Simulation summary

compound & space group & system & method & result \\
\hline
AgAuF6 & P312 & - & r2SCAN & phonon entropy at 50 K 34.4 J/(mol K); phonon entropy at 100 K 84.8 J/(mol K); phonon entropy at 200 K 171.2 J/(mol K); phonon entropy at 298 K 235.2 J/(mol K); phonon entropy at 600 K 363.2 J/(mol K); phonon entropy at 1000 K 462.4 J/(mol K) \\
Zr2CN & P4/mmm & - & r2SCAN & constant-volume heat capacity at 50 K 7.2 J/(mol K); constant-volume heat capacity at 100 K 28.4 J/(mol K); constant-volume heat capacity at 200 K 60.4 J/(mol K); constant-volume heat capacity at 298 K 76.8 J/(mol K); constant-volume heat capacity at 600 K 93.2 J/(mol K); constant-volume heat capacity at 1000 K 97.2 J/(mol K) \\
titanium iridium boride (TiIr3B4) & P63/m & - & r2SCAN & energy above the convex hull 76 meV per atom; cohesive energy 6.85 eV/atom; electronic density of states at the Fermi level N(EF) 0.41 per eV per atom; unrenormalised electronic heat capacity coefficient 7.76 mJ/(mol K²); density 13.21 g cm⁻³; formation energy with SOC -0.487 eV/atom \\
zirconium indium nitride (Zr3InN) & C2/m & - & r2SCAN & energy above the convex hull 75 meV per atom; cohesive energy 5.84 eV/atom; electronic density of states at the Fermi level N(EF) 0.37 per eV per atom; unrenormalised electronic heat capacity coefficient 4.35 mJ/(mol K²); density 7.07 g cm⁻³ \\
sodium thallium neptunium sulfide (NaTl4Np3S8) & R-3m & - & r²SCAN+rVV10 & energy above the convex hull 38 meV per atom; cohesive energy 4.46 eV/atom; electronic density of states at the Fermi level N(EF) 0.34 per eV per atom; unrenormalised electronic heat capacity coefficient 12.8 mJ/(mol K²); density 7.15 g cm⁻³; formation energy with SOC -1.291 eV/atom \\
zirconium titanium nitride (Zr3TiN) & C2/m & - & r2SCAN & energy above the convex hull 76 meV per atom; cohesive energy 6.09 eV/atom; electronic density of states at the Fermi level N(EF) 0.72 per eV per atom; unrenormalised electronic heat capacity coefficient 8.50 mJ/(mol K²); density 6.04 g cm⁻³ \\
K2Cu2IrO6 & R-3m & - & r2SCAN & energy above the convex hull 100 meV per atom; cohesive energy 4.08 eV/atom; electronic density of states at the Fermi level N(EF) 0.39 per eV per atom; unrenormalised electronic heat capacity coefficient 10.2 mJ/(mol K²); density 5.25 g cm⁻³; formation energy with SOC -1.028 eV/atom \\
intermetallic Sc4AgNi2Li & R-3m & - & PBEsol+DMFT & electronic specific-heat coefficient γ 14.744 mJ/(mol K²) \\
intermetallic CaAuSn & F-43m & - & r2SCAN & energy above the convex hull 90 meV per atom; cohesive energy 3.63 eV/atom; electronic density of states at the Fermi level N(EF) 0.69 per eV per atom; unrenormalised electronic heat capacity coefficient 4.89 mJ/(mol K²); density 7.56 g cm⁻³; formation energy with SOC -0.726 eV/atom \\
intermetallic MnCo2Ga4 & P4/mmm & - & PBEsol+DMFT & electronic specific-heat coefficient γ 38.115 mJ/(mol K²) \\
bismuth tantalum oxide (BiTa7O19) & P-6c2 & - & r2SCAN & constant-volume heat capacity at 50 K 89 J/(mol K); constant-volume heat capacity at 100 K 219 J/(mol K); constant-volume heat capacity at 200 K 405 J/(mol K); constant-volume heat capacity at 298 K 508 J/(mol K); constant-volume heat capacity at 600 K 618 J/(mol K); constant-volume heat capacity at 1000 K 653 J/(mol K) \\
O6SrTeV & P-31c & - & r2SCAN & phonon entropy at 50 K 14.4 J/(mol K); phonon entropy at 100 K 48.6 J/(mol K); phonon entropy at 200 K 117.0 J/(mol K); phonon entropy at 298 K 176.4 J/(mol K); phonon entropy at 600 K 309.6 J/(mol K); phonon entropy at 1000 K 418.5 J/(mol K) \\
intermetallic LaMg4Ir & Pmma & - & r2SCAN & energy above the convex hull 9 meV per atom; cohesive energy 3.32 eV/atom; electronic density of states at the Fermi level N(EF) 0.50 per eV per atom; unrenormalised electronic heat capacity coefficient 7.02 mJ/(mol K²); density 5.08 g cm⁻³; formation energy with SOC -0.330 eV/atom \\
titanium copper nitride (Ti3CuN2) & P63/mmc & lattice fixed to that of Ti3ZnN2 & PBEsol+DMFT & electronic specific-heat coefficient γ 13.704 mJ/(mol K²) \\
intermetallic Ir6ZnGa5 & Immm & - & r²SCAN, harmonic & ratio of the frequencies just above and just below the lowest phonon gap in r2SCAN (1 for a gapless spectrum) 1; r2SCAN-calculated energy of zero-point motion 28.8 meV per atom; r2SCAN phonon entropy Sph(298 K) 416 J/(mol K) \\
MgZn3Se4 & I-42m & - & r²SCAN, harmonic & r2SCAN phonon entropy Sph(298 K) 281.6 J/(mol K); frequency of the top phonon branch at Γ at the r2SCAN level, ignoring LO-TO splitting 295 cm^-1; r²SCAN minimum phonon frequency (negative if imaginary, otherwise set to 0) 0 cm^-1; lowest Γ-point optical phonon frequency (r2SCAN, negative if imaginary) 74 cm^-1; mean vibrational frequency from the r²SCAN functional 163 cm^-1; r2SCAN-calculated energy of zero-point motion 30.3 meV per atom \\